Crystal, Space group, Theory, Remark, Result
Co3PdFe2, P3m1, GGA-PBEsol, -, volume of the unit cell (Z = 1) 69.49 Å³; volume per atom 11.58 Å³
Y3CuS6, P-1, r²SCAN, -, volume of the unit cell 222.1 Å³; number of atoms in the cell 10; volume per atom 22.21 Å³
TaPt6Sn, P4/mmm, PET-OMat-S (machine-learned potential), -, volume of the unit cell (8 atoms) 131.1 Å³
Ti6Al3C2N, Cm, HSE, -, volume of the unit cell (24 atoms) 322.6 Å³
LaNiO2, P4/mmm, HSE, -, volume of the unit cell (4 atoms) 52.48 Å³; volume per atom 13.12 Å³
MgAuGa, F-43m, HSE, -, volume of the unit cell 241.4 Å³; number of atoms in the cell 12
Ba2Ag4InSi3, P-4m2, PET-OMAD-S (machine-learned potential), -, volume of the unit cell 221.0 Å³; number of atoms in the cell 10; volume per atom 22.10 Å³
Ni2Ge3O8, C2/m, r²SCAN+U, -, volume of the unit cell (26 atoms) 265.7 Å³; volume per atom 10.22 Å³
Mo3S4Te2, P3m1, HSE06+D3(BJ), -, volume of the unit cell (9 atoms) 172.0 Å³
LuNi4SnB, F-43m, r²SCAN, -, volume of the unit cell (Z = 4) 412.2 Å³
In3Ga2As5, R3m, DFT-LDA, -, volume of the unit cell (hexagonal axes) 764.1 Å³; number of atoms in the cell 30; volume per atom 25.47 Å³
In4AlP3Sb2, Imm2, GGA-PBEsol, -, volume of the unit cell 554.0 Å³; number of formula units Z 2; volume per atom 27.70 Å³
V3Ti, Cmmm, HSE, -, volume of the unit cell 112.7 Å³; number of formula units Z 2
Nb3Be3B, Imm2, r²SCAN, -, volume of the unit cell 167.0 Å³; number of atoms in the cell 14
Cu2InGaO4, P-3m1, r²SCAN, -, volume of the unit cell 98.80 Å³; number of formula units Z 1
Hf4Zr2CS5, Cm, GGA-PBEsol, -, volume of the unit cell (24 atoms) 390.0 Å³; volume per atom 16.25 Å³
TbCd3, P63/mmc, r²SCAN, -, volume of the unit cell (8 atoms) 185.4 Å³
Li2TaNbO6, C2, MACE-MPA-0 (machine-learned potential), -, volume of the unit cell 252.9 Å³; number of formula units Z 2
VMn2Sn, Ama2, GGA-PBE, doubtful, volume of the unit cell 234.1 Å³; number of atoms in the cell 16
NaInTe2, I4/mcm, PET-OMat-S (machine-learned potential), -, volume of the unit cell 517.3 Å³; number of formula units Z 4; volume per atom 32.33 Å³
Bi5Rh2O12, C2/m, r²SCAN, -, volume of the unit cell 536.6 Å³; number of formula units Z 2; volume per atom 14.12 Å³
Rb2F3, Cmc21, r²SCAN, -, volume of the unit cell 397.0 Å³; number of formula units Z 4
Li2InBS4, I-4, PET-OMAD-S (machine-learned potential), -, volume of the unit cell 295.4 Å³; number of formula units Z 2
HfMoN2, P-6m2, r²SCAN, -, volume of the unit cell 88.30 Å³; number of atoms in the cell 8; volume per atom 11.04 Å³